Y2GeO5 (C2/c) by r2SCAN => phonon cutoff frequency 859 cm-1, frequency of the uppermost LO branch as q → 0 858 cm-1, average phonon frequency ⟨ω⟩ 358 cm-1, equivalent Debye temperature for the first phonon frequency moment 686 K, largest gap in the phonon spectrum 89 cm-1, energy of zero-point lattice vibrations 66.5 meV/atom
Na4(AsO4)(OH) (Pnma) by r2SCAN => phonon cutoff frequency 3775 cm-1, average phonon frequency ⟨ω⟩ 429 cm-1, equivalent Debye temperature for the first phonon frequency moment 823 K, largest gap in the phonon spectrum 2884 cm-1, energy of zero-point lattice vibrations 79.8 meV/atom, c_v at 298 K 0.854 kJ/(kg K)
PdRhO2 delafossite by r2SCAN (remark: may be too low, without LO-TO splitting) => phonon cutoff frequency 677 cm-1
AgPtTeO6 (C2/c) by r2SCAN (remark: may be too low, without LO-TO splitting) => phonon cutoff frequency 665 cm-1
GeP2S6 (R3) by r2SCAN+rVV10 => phonon cutoff frequency 591 cm-1, frequency of the uppermost LO branch as q → 0 587 cm-1, average phonon frequency ⟨ω⟩ 271 cm-1, equivalent Debye temperature for the first phonon frequency moment 520 K, largest gap in the phonon spectrum 95 cm-1, energy of zero-point lattice vibrations 50.4 meV/atom
Tl2B12H12 (Fm-3) by r2SCAN => phonon cutoff frequency 2578 cm-1, average phonon frequency ⟨ω⟩ 961 cm-1, equivalent Debye temperature for the first phonon frequency moment 1843 K, largest gap in the phonon spectrum 1443 cm-1, energy of zero-point lattice vibrations 178.7 meV/atom, c_v at 298 K 0.454 kJ/(kg K)
Sr4RhTi3O12 (C2/m) by r2SCAN (remark: has imaginary modes; may be too low, without LO-TO splitting) => phonon cutoff frequency 838 cm-1
InGaSiF6 (P3m1) by r2SCAN => phonon cutoff frequency 775 cm-1, frequency of the uppermost LO branch as q → 0 775 cm-1, average phonon frequency ⟨ω⟩ 285 cm-1, equivalent Debye temperature for the first phonon frequency moment 547 K, largest gap in the phonon spectrum 156 cm-1, energy of zero-point lattice vibrations 53.0 meV/atom
MnRhSe2 (Pmm2) by r2SCAN+rVV10 => phonon cutoff frequency 281 cm-1
scheelite-type CaZnF4 by r2SCAN => phonon cutoff frequency 523 cm-1, frequency of the uppermost LO branch as q → 0 523 cm-1, average phonon frequency ⟨ω⟩ 256 cm-1, equivalent Debye temperature for the first phonon frequency moment 490 K, largest gap in the phonon spectrum 6 cm-1, energy of zero-point lattice vibrations 47.5 meV/atom
Al7C3N3 (P63mc) by r2SCAN => phonon cutoff frequency 905 cm-1, average phonon frequency ⟨ω⟩ 490 cm-1, equivalent Debye temperature for the first phonon frequency moment 939 K, largest gap in the phonon spectrum 0 cm-1, energy of zero-point lattice vibrations 91.1 meV/atom, c_v at 298 K 0.779 kJ/(kg K)
MnCr2TeO8 (Cmmm) by r2SCAN+U (remark: may be too low, without LO-TO splitting) => phonon cutoff frequency 802 cm-1
layered perovskite KLaTiO4 by r2SCAN => phonon cutoff frequency 887 cm-1, frequency of the uppermost LO branch as q → 0 887 cm-1, average phonon frequency ⟨ω⟩ 308 cm-1, equivalent Debye temperature for the first phonon frequency moment 591 K, largest gap in the phonon spectrum 67 cm-1, energy of zero-point lattice vibrations 57.3 meV/atom
Mn3Al2Si3O12 (Ia-3d) by r2SCAN+U => phonon cutoff frequency 1030 cm-1, average phonon frequency ⟨ω⟩ 463 cm-1, equivalent Debye temperature for the first phonon frequency moment 888 K, largest gap in the phonon spectrum 160 cm-1, energy of zero-point lattice vibrations 86.1 meV/atom, c_v at 298 K 0.675 kJ/(kg K); vs measured: Debye temperature = 730.7 K (garnet, single crystal, 298 K, from elastic constants, resonance)
tavorite LiFe(PO4)(OH) by r2SCAN+U => phonon cutoff frequency 3503 cm-1, frequency of the uppermost LO branch as q → 0 3502 cm-1, average phonon frequency ⟨ω⟩ 605 cm-1, equivalent Debye temperature for the first phonon frequency moment 1160 K, largest gap in the phonon spectrum 2304 cm-1, energy of zero-point lattice vibrations 112.4 meV/atom
BaCuCrSe3 (P21/m) by r2SCAN (remark: may be too low, without LO-TO splitting) => phonon cutoff frequency 261 cm-1
CdZnSe2 (P-4m2) by r2SCAN+rVV10 => phonon cutoff frequency 232 cm-1, frequency of the uppermost LO branch as q → 0 232 cm-1, average phonon frequency ⟨ω⟩ 139 cm-1, equivalent Debye temperature for the first phonon frequency moment 266 K, largest gap in the phonon spectrum 0 cm-1, energy of zero-point lattice vibrations 25.8 meV/atom
BiNF3 (C2/c) by r2SCAN+rVV10 => phonon cutoff frequency 2411 cm-1, average phonon frequency ⟨ω⟩ 276 cm-1, equivalent Debye temperature for the first phonon frequency moment 530 K, largest gap in the phonon spectrum 1879 cm-1, energy of zero-point lattice vibrations 51.3 meV/atom, c_v at 298 K 0.388 kJ/(kg K)
GdCo3B2 (P6/mmm) by r2SCAN => phonon cutoff frequency 633 cm-1, average phonon frequency ⟨ω⟩ 305 cm-1, equivalent Debye temperature for the first phonon frequency moment 584 K, largest gap in the phonon spectrum 57 cm-1, energy of zero-point lattice vibrations 56.6 meV/atom, c_v at 298 K 0.344 kJ/(kg K)
SrCaSn2O6 (Pmn21) by r2SCAN => phonon cutoff frequency 741 cm-1, frequency of the uppermost LO branch as q → 0 741 cm-1, average phonon frequency ⟨ω⟩ 324 cm-1, equivalent Debye temperature for the first phonon frequency moment 622 K, largest gap in the phonon spectrum 50 cm-1, energy of zero-point lattice vibrations 60.3 meV/atom
thiospinel CuIr2S4 by r2SCAN => phonon cutoff frequency 406 cm-1, average phonon frequency ⟨ω⟩ 232 cm-1, equivalent Debye temperature for the first phonon frequency moment 445 K, largest gap in the phonon spectrum 106 cm-1, energy of zero-point lattice vibrations 43.2 meV/atom, c_v at 298 K 0.269 kJ/(kg K)
SnGeTe2 (R3m) by r2SCAN+rVV10 (remark: may be too low, without LO-TO splitting) => phonon cutoff frequency 186 cm-1
NiSO4 (Cmcm) by r2SCAN+U => phonon cutoff frequency 1272 cm-1, frequency of the uppermost LO branch as q → 0 1272 cm-1, average phonon frequency ⟨ω⟩ 510 cm-1, equivalent Debye temperature for the first phonon frequency moment 977 K, largest gap in the phonon spectrum 259 cm-1, energy of zero-point lattice vibrations 94.8 meV/atom
Ru2SbAs3 (Pm) by r2SCAN => phonon cutoff frequency 318 cm-1, frequency of the uppermost LO branch as q → 0 318 cm-1, average phonon frequency ⟨ω⟩ 194 cm-1, equivalent Debye temperature for the first phonon frequency moment 372 K, largest gap in the phonon spectrum 0 cm-1, energy of zero-point lattice vibrations 36.1 meV/atom